| Compound | Space group | System | Method | Result |
|---|---|---|---|---|
| Hf3Ti3Mo2WCu3 | Imm2 | - | PBEsol | density of states within about 0.4 eV of the Fermi level 0.737 states/eV per atom; shear modulus (Hill average) 63.16 GPa; Young's modulus (Hill average) 168.1 GPa; highest zone-centre vibration of the computed cell 250.1 cm⁻¹; energy of mixing from HfTiMoCu and HfTiWCu in the F-43m structure -0.925 meV/atom; Poisson's ratio (Hill average) 0.331 |
| Sn3InCuAu | P3m1 | v_In× defect (next to 1 Au, 1 Cu and 6 Sn), 36-site supercell | HSE06 | density of states within about 0.4 eV of the Fermi level 0.348 states/eV per atom |
| WCrMo | Fmm2 | - | rev-vdW-DF2 | density of states within about 0.4 eV of the Fermi level 0.701 states/eV per atom |
| W7Nb | P4/mmm | Cr_Nb defect, on 1 of 4 sublattice sites | r2SCAN+rVV10 | density of states within about 0.4 eV of the Fermi level 0.396 states/eV per atom |
| Sb8Te3 | C2/m | neutral Sb interstitial, 33-atom cell | HSE06+D3(BJ) | density of states within about 0.4 eV of the Fermi level 0.229 states/eV per atom |
| Al9Rh5Cu | R3 | - | HSE06 | density of states within about 0.4 eV of the Fermi level 0.341 states/eV per atom |
| CuCoMo2 | Pmm2 | - | r2SCAN+rVV10 | density of states within about 0.4 eV of the Fermi level 0.732 states/eV per atom |
| D022 TaAl3 | I4/mmm | - | PBEsol | density of states within about 0.4 eV of the Fermi level 0.193 states/eV per atom |
| Au9Ag2Sn | P4/mmm | neutral Sn-on-Au antisite (site 3 of 4), 24-atom cell | vdW-DF3-opt1 | density of states within about 0.4 eV of the Fermi level 0.301 states/eV per atom |
| TiAl3-type Pd3In | I4/mmm | - | r2SCAN | density of states within about 0.4 eV of the Fermi level 0.484 states/eV per atom |
| RhRuLaAs2 | I-4m2 | - | r2SCAN+D3(BJ) | density of states within about 0.4 eV of the Fermi level 0.533 states/eV per atom |
| Ga2In3Na3N6 | P-6 | - | LDA | density of states within about 0.4 eV of the Fermi level 0.473 states/eV per atom |
| Ta2Sn3Se10 | P-1 | - | rVV10 | density of states within about 0.4 eV of the Fermi level 0.315 states/eV per atom |
| AuSbAs | P2_13 | at 1 GPa | HSE06 | density of states within about 0.4 eV of the Fermi level 0.337 states/eV per atom |
| Cu2CaSr2 | P4/mbm | Sr_Ca× defect, 30-site supercell | HSE06 | density of states within about 0.4 eV of the Fermi level 0.535 states/eV per atom |
| 4H-NbSe2 | P-6m2 | W_Nb defect (site 3 of 3), on 1 of 12 sublattice sites | rVV10 | density of states within about 0.4 eV of the Fermi level 0.734 states/eV per atom |
| Pb3ZnLa5 | P6_3/mcm | - | r2SCAN+SOC | density of states within about 0.4 eV of the Fermi level 1.050 states/eV per atom |
| AlZr3C | Cmcm | - | WC | density of states within about 0.4 eV of the Fermi level 0.718 states/eV per atom |
| VSi2 | I4/mmm | neutral V-on-Si antisite, 27-atom cell | HSE06 | density of states within about 0.4 eV of the Fermi level 0.344 states/eV per atom |
| Cu2GeS3 | Imm2 | Si_Cu defect, doped with 10% silicon | PBEsol | density of states within about 0.4 eV of the Fermi level 0.146 states/eV per atom |
| VAu3 | Pmmn | Ta substituting for V, 1 in 8 | r2SCAN | density of states within about 0.4 eV of the Fermi level 0.609 states/eV per atom; spin polarisation near the Fermi level 11.24 %; net spin moment of the cell 2.381 μB; largest spin moment on one atom 2.372 μB |
| Al4ZnCu3La2 | P-4m2 | v_Al× defect (site 3 of 3), 30-site supercell | HSE06 | density of states within about 0.4 eV of the Fermi level 0.501 states/eV per atom |
| NbHfPb2O6 | P4/mmm | P4/mmm ordering, 67% unlike pairs | r2SCAN | density of states within about 0.4 eV of the Fermi level 0.403 states/eV per atom; energy relative to the Fm-3m order 1.882 meV/atom |
| InCuSe2 | C2/m | P2/m ordering, 50% unlike pairs | vdW-DF-C09 | density of states within about 0.4 eV of the Fermi level 0.433 states/eV per atom |
| C54 TiSi2 | Fddd | Ir substituting for Si, 1 in 24 | rev-vdW-DF2 | density of states within about 0.4 eV of the Fermi level 0.438 states/eV per atom |
| Zr2TiRh9 | P-3m1 | - | rev-vdW-DF2 | density of states within about 0.4 eV of the Fermi level 0.897 states/eV per atom |
| SnAg7Au3 | P3m1 | O_i× defect, 33-site supercell | vdW-DF2 | density of states within about 0.4 eV of the Fermi level 0.287 states/eV per atom |
| C15 Cr2Ti | - | Nb_Ti defect, on 1 of 8 sublattice sites | r2SCAN-L | density of states within about 0.4 eV of the Fermi level 0.666 states/eV per atom |
| Al3CuFe2 | P4/mmm | - | PBEsol | density of states within about 0.4 eV of the Fermi level 0.858 states/eV per atom; spin polarisation near the Fermi level -3.98 %; largest spin moment on one atom 0.049 μB |
| La6Sb3As2Te | C2/m | v_La× defect (next to 3 As and 3 Sb), 36-site supercell | r2SCAN | density of states within about 0.4 eV of the Fermi level 0.197 states/eV per atom |
| Ag7CuGe | Imm2 | - | r2SCAN | density of states within about 0.4 eV of the Fermi level 0.266 states/eV per atom; highest zone-centre vibration of the computed cell 156.2 cm⁻¹; energy of mixing from Cu8Ge and Ag8Ge in the I4/mmm structure 43.62 meV/atom |
| ZnPtNiLa2 | Cm | - | optPBE-vdW | density of states within about 0.4 eV of the Fermi level 0.817 states/eV per atom; energy of mixing from La2Ni2Zn and La2Pt2Zn in the Immm structure -10.03 meV/atom |